Computed values

| Formula | Symmetry | System | Theory | Remark | Result |
|---|---|---|---|---|---|
| Ga3 La1 Ru1 | #221 | - | r²SCAN | - | colour CIELAB (L*) 70; colour CIELAB (a*) 5; colour CIELAB (b*) -8; colour CIELAB (C*) 9 |
| Cu1 O12 Ru3 | #161 | (11-20) surface | r²SCAN+U | perhaps lowered by a distortion | surface energy 0.09 J/m2 |
| Ge1 O4 Si1 | #82 | - | r²SCAN | - | electronic permittivity 2.37; ionic permittivity 1.94; refractive index 1.54; birefringence 0.009; reflectance below the gap 0.045; electronic polarisability 6.87 Å³ per formula unit |
| Ca2MgBiN | P4/mmm | holes | r²SCAN with spin–orbit coupling | The undoped crystal's own electrons and holes change the coefficient by 10 μV/K or more up to 10²⁰ per cm³ at 300 K, up to 10²⁰ at 600 K and up to 10²⁰ at 900 K, and the second set's often at heavier doping and lower temperature too. Those values hang on the overlap, and on giving electrons and holes the same relaxation time. r2SCAN can close a real gap. HSE06 gives these bands no gap | Seebeck coefficient at 300 K (doping 1e+18 per cm³) 23 μV/K; Seebeck coefficient at 300 K (doping 1e+19 per cm³) 33 μV/K; Seebeck coefficient at 300 K (doping 1e+20 per cm³) 45 μV/K; Seebeck coefficient at 300 K (doping 1e+21 per cm³) 19 μV/K |